Calculated properties

CdMgSSe (space group Pmm2) / r2SCAN+rVV10 / volume of the unit cell 101.6 Å³ / number of formula units Z 1
Sr2PdH6 (space group Fm-3m) / r2SCAN / volume of the unit cell 441.0 Å³ / number of atoms in the cell 36
Mg2RuH6 (space group Fm-3m) / r2SCAN / volume of the unit cell 288.4 Å³ / number of formula units Z 4
CsCl-type thallous bromide (space group Pm-3m) / rev-vdW-DF2 / volume of the unit cell 62.78 Å³ / number of formula units Z 1
In8C (space group P-3m1) / r2SCAN / volume of the unit cell 443.2 Å³ / number of formula units Z 2 / volume per atom 24.62 Å³
Ti3Co13 (space group P-6m2) / MEAM (force field) / volume of the unit cell 184.3 Å³ / number of atoms in the cell 16
Zr2IrNi3 (space group R-3m) / r2SCAN / volume of the unit cell (hexagonal axes, Z = 3) 261.4 Å³
NiMnSnO4 (space group Imma) / r2SCAN+U / volume of the unit cell (28 atoms) 339.4 Å³